{"formula": "PbGeGa2F10", "sg": "C2", "xc": "PBEsol", "unit-cell volume (28 atoms) [Å³]": 413.7, "volume per atom [Å³]": 14.78}
{"formula": "Si3S7", "sg": "P1", "xc": "r2SCAN+rVV10", "unit-cell volume [Å³]": 2020, "number of formula units Z": 8}
{"formula": "K₂MnI₂Cl₄", "sg": "I4/mmm, tetragonal", "xc": "r²SCAN", "unit-cell volume [Å³]": 550.7, "number of atoms in the cell": 18, "volume per atom [Å³]": 30.60}
{"formula": "CuIr₂O₆", "sg": "C2/m, monoclinic", "xc": "r2SCAN+U+rVV10", "unit-cell volume [Å³]": 194.6, "number of atoms in the cell": 18, "volume per atom [Å³]": 10.81}
{"formula": "VMo₂N₃", "sg": "P-6m2, hexagonal", "xc": "LDA", "unit-cell volume [Å³]": 55.36, "number of atoms in the cell": 6}
{"formula": "V₂Al₃", "sg": "P4/m, tetragonal", "xc": "r²SCAN", "unit-cell volume (10 atoms) [Å³]": 142.5, "volume per atom [Å³]": 14.25}
{"formula": "Cs₄Li₃MgBiTe₃", "sg": "C2/m, monoclinic", "xc": "HSE06+D3", "unit-cell volume (Z = 4) [Å³]": 1584}
{"formula": "Be₃Y₂As₄", "sg": "P-6m2, hexagonal", "xc": "PBEsol", "unit-cell volume (9 atoms) [Å³]": 190.9, "volume per atom [Å³]": 21.22}
{"formula": "AgCu₂Al", "sg": "R-3m, rhombohedral", "xc": "EAM (force field)", "unit-cell volume (hexagonal axes, 24 atoms) [Å³]": 350.6, "volume per atom [Å³]": 14.61}
{"formula": "Y5BiTe4", "sg": "Immm", "xc": "r2SCAN+rVV10", "unit-cell volume [Å³]": 587.2, "number of atoms in the cell": 20}
{"formula": "K2MgTiO4", "sg": "I-4", "xc": "HSE06", "unit-cell volume (16 atoms) [Å³]": 261.0, "volume per atom [Å³]": 16.31}
{"formula": "Sr₂AuCu", "sg": "P2₁/m, monoclinic", "xc": "PET-MAD-S 1.6 (machine-learned potential)", "unit-cell volume (8 atoms) [Å³]": 230.2, "volume per atom [Å³]": 28.77}
{"formula": "InAl₂N₃", "sg": "Cmc2₁, orthorhombic", "xc": "r2SCAN+rVV10", "unit-cell volume (Z = 4) [Å³]": 283.4}
{"formula": "La4Ni3Ir", "sg": "Imm2", "xc": "r²SCAN", "unit-cell volume [Å³]": 371.7, "number of atoms in the cell": 16, "volume per atom [Å³]": 23.23}
{"formula": "Zn₂GeAs₃", "sg": "Cm, monoclinic", "xc": "MACE-MPA-0 (machine-learned potential)", "unit-cell volume [Å³]": 282.9, "number of atoms in the cell": 12, "volume per atom [Å³]": 23.58}
{"formula": "TiCo₄Cu₃", "sg": "I4/mmm, tetragonal", "xc": "r²SCAN", "remark": "doubtful", "unit-cell volume [Å³]": 187.8, "number of atoms in the cell": 16}
{"formula": "HInO₂", "sg": "Pmn2₁, orthorhombic", "xc": "MACE-MPA-0 (machine-learned potential)", "unit-cell volume [Å³]": 83.55, "number of formula units Z": 2, "volume per atom [Å³]": 10.44}
{"formula": "BaCuN", "sg": "I4/mmm, tetragonal", "xc": "r²SCAN", "unit-cell volume (24 atoms) [Å³]": 492.7}
{"formula": "Ag₂Cu₂TiSe₄", "sg": "I-42m, tetragonal", "xc": "PBE0", "unit-cell volume [Å³]": 412.4, "number of atoms in the cell": 18}
{"formula": "Zr₂AlB₂", "sg": "P-6m2, hexagonal", "xc": "r²SCAN", "unit-cell volume (Z = 1) [Å³]": 72.60}
{"formula": "C4H12Br4FeAs", "sg": "F-43m", "xc": "rVV10", "unit-cell volume (88 atoms) [Å³]": 1307}
{"formula": "NbVPd2", "sg": "P4/mmm", "xc": "PBEsol", "unit-cell volume [Å³]": 58.77, "number of atoms in the cell": 4, "volume per atom [Å³]": 14.69}
{"formula": "rock-salt lead(II) selenide", "sg": "Fm-3m, cubic", "xc": "PET-OMAD-S (machine-learned potential)", "unit-cell volume (8 atoms) [Å³]": 227.5}
{"formula": "Mn4Co8GaSi3", "sg": "R-3m", "xc": "r²SCAN", "unit-cell volume (hexagonal axes) [Å³]": 528.0, "number of formula units Z": 3}
{"formula": "Cs₂CuMnCl₆", "sg": "C2/m, monoclinic", "xc": "r2SCANh", "unit-cell volume (Z = 2) [Å³]": 565.0}
{"formula": "Ta₃TiMn₈Ga₄", "sg": "Pm-3m, cubic", "xc": "r²SCAN", "remark": "doubtful", "unit-cell volume (Z = 1) [Å³]": 231.9}
{"formula": "Ba2SiO4", "sg": "Fddd", "xc": "HSE06", "unit-cell volume (56 atoms) [Å³]": 978.8}
{"formula": "Sr₂CoTiO₆", "sg": "Fm-3m, cubic", "xc": "r2SCAN+U", "unit-cell volume (Z = 4) [Å³]": 448.8, "volume per atom [Å³]": 11.22}
{"formula": "CsCl-type AgCd", "xc": "r²SCAN", "unit-cell volume (2 atoms) [Å³]": 37.38, "volume per atom [Å³]": 18.69}
{"formula": "TiRh₄Zn₂Mg", "sg": "P4/mmm, tetragonal", "xc": "r²SCAN", "unit-cell volume (8 atoms) [Å³]": 110.9, "volume per atom [Å³]": 13.86}
{"formula": "SnSiO4", "sg": "Pmn21", "xc": "SevenNet-0 (machine-learned potential)", "unit-cell volume [Å³]": 122.7, "number of formula units Z": 2, "volume per atom [Å³]": 10.22}
{"formula": "LiHfIrSi", "sg": "F-43m, cubic", "xc": "TPSS", "unit-cell volume [Å³]": 232.4, "number of atoms in the cell": 16}